First-principles data

Bi(CO3)(OH) (space group Pna21) was studied in DFT (r2SCAN), where its magnetic moment equals 0.00 μB/atom.

SnGe2O6 (space group P42/mnm) was studied in r2SCAN+rVV10, where its magnetic moment equals 0.00 μB/atom.

A (10-11) film of Ni3S2 (about 8 Å thick, with V for the outermost Ni) was studied in DFT (r2SCAN), where its magnetic moment equals 0.34 μB/atom.

LaVB2 (space group Pnma) was studied in DFT-PBE, where its magnetic moment equals 0.00 μB/atom.

K2S2O7 (space group Imm2) was studied in DFT (r2SCAN), where its magnetic moment equals 0.00 μB/atom.

Within DFT (r2SCAN), Ti3P2H2 (space group R-3m) (remark: the magnetic order is undecided) is found to have a magnetic moment of 0.00 μB/atom.

Within r2SCAN+U, PbNiPdF6 (space group P21) is found to have a magnetic moment of 0.00 μB/atom.

Within r2SCAN+U, Cs2CrCl6 (space group Fm-3m) (remark: the magnetic order is undecided) is found to have a magnetic moment of 0.22 μB/atom.

SrNi2Sb2 (space group I4/mmm) was studied in r2SCAN+rVV10, where its magnetic moment equals 0.00 μB/atom.

Within DFT (r2SCAN), BaBeTe2 (space group C2/c) is found to have a magnetic moment of 0.00 μB/atom.

Within DFT (r2SCAN), calcium sulfate (space group I41/a) is found to have a magnetic moment of 0.00 μB/atom.

LaPd2BiSb (space group P4/nmm) was studied in DFT (r2SCAN), where its magnetic moment equals 0.00 μB/atom.

Within DFT (r2SCAN), rocksalt copper(I) bromide is found to have a magnetic moment of 0.00 μB/atom.

Within DFT-PBE, antiperovskite Ca3PbO is found to have a magnetic moment of 0.00 μB/atom.

V2Co21B6 (space group Fm-3m) was studied in DFT (r2SCAN) (remark: the magnetic order is undecided), where its magnetic moment equals 0.86 μB/atom.

Within DFT (r2SCAN), clinoenstatite-type magnesium metagermanate is found to have a magnetic moment of 0.00 μB/atom.

PbMn4Fe3O12 (space group Im-3) was studied in DFT (r2SCAN), where its magnetic moment equals 0.00 μB/atom.

Within DFT-PBE, Pt5In6 (space group P4/mmm) is found to have a magnetic moment of 0.00 μB/atom.

Within DFT-PBE, Tm2NiSiO6 (space group P21/c) (remark: 4f moments left out) is found to have a magnetic moment of 0.20 μB/atom.

PbI (space group P-3m1) was studied in rev-vdW-DF2, where its magnetic moment equals 0.00 μB/atom.

LiFeRuO4 (space group Imma) was studied in DFT (r2SCAN), where its magnetic moment equals 0.43 μB/atom.

Within DFT-PBE, plutonium monosulfide (space group Fm-3m) is found to have a magnetic moment of 2.85 μB/atom.

Within r2SCAN+U, iron(II) phosphite (space group Cmc21) is found to have a magnetic moment of 0.00 μB/atom.

Within r2SCAN+rVV10, Te6O11Cl2 (space group Cmcm) is found to have a magnetic moment of 0.00 μB/atom.

Within DFT-PBEsol, CaTi2Al14Si6 (space group Fd-3m) is found to have a magnetic moment of 0.00 μB/atom.

Within DFT (r2SCAN), KBiZr2O6 (space group R3) is found to have a magnetic moment of 0.00 μB/atom.

cubic rubidium lead trichloride was studied in DFT (r2SCAN), where its magnetic moment equals 0.00 μB/atom.

Within HSEsol, Rb2TiTeSe2 (space group Cmcm) is found to have a magnetic moment of 0.00 μB/atom.

Within DFT (r2SCAN), cubic strontium chloride is found to have a magnetic moment of 0.00 μB/atom.

Within DFT-PBE, cubic Laves phase LaMg2 is found to have a magnetic moment of 0.00 μB/atom.

Within DFT-PBEsol, MgZr2RuH4 (space group P4/mmm) is found to have a magnetic moment of 0.00 μB/atom.

Within RPBE, rutile vanadium dioxide is found to have a magnetic moment of 0.33 μB/atom.